Na2Li3SbO5 (space group Cm); MACE-MPA-0 (machine-learned potential); volume of the unit cell (22 atoms): 256.8 Å³
Mo₂Cr₃Fe (space group #166); OFR2; volume of the unit cell (hexagonal axes, Z = 3): 222.9 Å³
Sc₃RhNi₂Ge₃ (space group #38); PBEsol; volume of the unit cell (18 atoms): 277.0 Å³
Ba₂MnTiO₆ (space group #166); r²SCAN+U; volume of the unit cell (hexagonal axes, 60 atoms): 782.4 Å³